* TaW$_4$MoC$_6$ in P3m1, trigonal: PET-MAD-S 1.6 (machine-learned potential) bulk elastic modulus 248 GPa
* LiCa$_4$B$_3$N$_6$ in Im$\bar{3}$m, cubic: r2SCAN meta-GGA average phonon frequency of the Li atoms 347 cm^-1, average phonon frequency of the Ca atoms 199 cm^-1, average phonon frequency of the B atoms 781 cm^-1, average phonon frequency of the N atoms 508 cm^-1